Simulation summary

We ran DFT-r2SCAN on AlBaPd2 in R-3m, rhombohedral and found that its formation energy per atom is -0.74 eV per atom. We ran r2SCAN+rVV10 on Cl7In3Zr in Cm, monoclinic and found that its m*_h,b is 0.34 m_0, its hole effective mass at 14° from the c axis is 0.91 m_0 and its hole effective mass at 14° from the normal to the bc plane is 1.7 m_0.